Within SevenNet-l3i5 (machine-learned potential), InGaAl2S5O [P1] is found to have a cell volume V (20 atoms) of 391.9 Å³ and a volume per atom of 19.60 Å³. RbBaPt4 [Cmmm] was studied in r²SCAN, where its cell volume V (12 atoms) equals 282.2 Å³. Co2 Fe1 Ni2 [R-3m, no. 166] was studied in r²SCAN, where its cell volume V (hexagonal axes, 15 atoms) equals 162.6 Å³. Ga3 Ni1 Pm1 [I4mm, no. 107] was studied in r²SCAN, where its cell volume V (10 atoms) equals 178.9 Å³ and its volume per atom equals 17.89 Å³.